Simulation summary

W3NbS4Se4 (P-6m2) | PBE+D3(BJ) | unit cell volume: 226.5 Å³ | number of formula units Z: 1 | volume per atom: 18.88 Å³
Ti2Ir6B (Fm-3m) | PET-OMat-S (machine-learned potential) | unit cell volume: 502.4 Å³ | number of formula units Z: 4
SiC (Cm) | DFT-PBE | unit cell volume (Z = 8): 178.4 Å³
RuNiGeSi (Pmn21) | DFT-r2SCAN | unit cell volume: 107.3 Å³ | number of atoms in the cell: 8
Be<sub>13</sub>O<sub>16</sub>Zn<sub>3</sub> (I-43m) | DFT-r2SCAN | unit cell volume (64 atoms): 494.7 Å³ | volume per atom: 7.730 Å³
AgIn2LaBi2 (P-3m1) | DFT-r2SCAN | unit cell volume (6 atoms): 169.4 Å³
Bi<sub>4</sub>C<sub>3</sub>Pb<sub>2</sub>Zr<sub>6</sub> (C2/m) | DFT-r2SCAN | unit cell volume (Z = 2): 699.6 Å³ | volume per atom: 23.32 Å³
PtSn<sub>2</sub>Te<sub>8</sub>V (P-3m1) | rev-vdW-DF2 | unit cell volume: 342.8 Å³ | number of formula units Z: 1
monoclinic NaS<sub>2</sub>Sb | DFT-r2SCAN | unit cell volume (16 atoms): 389.8 Å³
CaMg<sub>4</sub>Sr (P6<sub>3</sub>mc) | MACE-MPA-0 (machine-learned potential) | unit cell volume: 358.2 Å³ | number of formula units Z: 2 | volume per atom: 29.85 Å³
AuLaTe<sub>2</sub> (Pbcm) | DFT-r2SCAN | unit cell volume: 479.0 Å³ | number of formula units Z: 4
TaSnS2 (P63/mmc) | DFT-PBEsol | unit cell volume: 163.0 Å³ | number of atoms in the cell: 8
GeO<sub>7</sub>Ru<sub>2</sub> (C2/c) | r2SCAN+U | unit cell volume: 408.8 Å³ | number of formula units Z: 4 | volume per atom: 10.22 Å³
α-RbAlF4 (P4/mbm) | PET-MAD-S 1.6 (machine-learned potential) | unit cell volume: 164.6 Å³ | number of atoms in the cell: 12
Mn<sub>3</sub>NiPt<sub>4</sub> (Cmmm) | MACE-MPA-0 (machine-learned potential) | unit cell volume: 232.9 Å³ | number of atoms in the cell: 16
V5MoC4 (P4/m) | GFN1-xTB (tight binding) | unit cell volume (Z = 1): 93.77 Å³
AlS<sub>12</sub>V<sub>6</sub> (Imm2) | DFT-r2SCAN | unit cell volume: 1385 Å³ | number of formula units Z: 4
AlCoGeMgO<sub>6</sub> (R-3) | DFT-r2SCAN | unit cell volume (hexagonal axes): 540.6 Å³ | number of formula units Z: 6 | volume per atom: 9.010 Å³
TaPd (P4/nmm) | DFT-r2SCAN | unit cell volume (4 atoms): 65.56 Å³
AuCuPt<sub>4</sub>Sn<sub>2</sub> (Amm2) | SevenNet-l3i5 (machine-learned potential) | unit cell volume (16 atoms): 276.1 Å³ | volume per atom: 17.26 Å³
Ba<sub>3</sub>MgO<sub>9</sub>Tc<sub>2</sub> (P-3m1) | DFT-r2SCAN | unit cell volume: 196.8 Å³ | number of atoms in the cell: 15
ordered Cd<sub>0.75</sub>Hg<sub>0.25</sub>Se (Pm-3m) | DFT-HSE06 | unit cell volume: 185.2 Å³ | number of atoms in the cell: 8
Al<sub>6</sub>Co<sub>4</sub>NbTa (I4/mmm) | BEEF-vdW | unit cell volume: 319.7 Å³ | number of formula units Z: 2
Ag<sub>2</sub>AuPd<sub>5</sub> (Cmmm) | DFT-PBEsol | unit cell volume (16 atoms): 244.8 Å³
C<sub>5</sub>Ge<sub>3</sub>Si<sub>2</sub> (R3m) | DFT-HSE06 | unit cell volume (hexagonal axes): 340.3 Å³ | number of formula units Z: 3
Pt<sub>2</sub>S<sub>3</sub>Tl (P-3m1) | DFT-HSE06 | unit cell volume (Z = 2): 275.4 Å³ | volume per atom: 22.95 Å³
CaHgZn2S4 (P3m1) | DFT-PBE | unit cell volume (Z = 1): 194.8 Å³ | volume per atom: 24.35 Å³
CsBaTa₃Ru₈In₂Sn₅ (Pmmm) | r2SCAN+rVV10 | unit cell volume: 376.4 Å³ | number of atoms in the cell: 20 | volume per atom: 18.82 Å³
NaYTe2 (R-3m) | DFT-PBE | unit cell volume (hexagonal axes): 385.3 Å³ | number of atoms in the cell: 12 | volume per atom: 32.11 Å³
AuCl<sub>2</sub>Cs<sub>4</sub>H (P2/m) | PBEsol+D3 | unit cell volume (8 atoms): 317.6 Å³
Al<sub>2</sub>As<sub>5</sub>B<sub>2</sub>Sb (R3m) | DFT-PBEsol | unit cell volume (hexagonal axes): 605.8 Å³ | number of formula units Z: 3
Se<sub>2</sub>Ti (Pbcn) | PET-MAD-S 1.6 (machine-learned potential) | unit cell volume (12 atoms): 266.2 Å³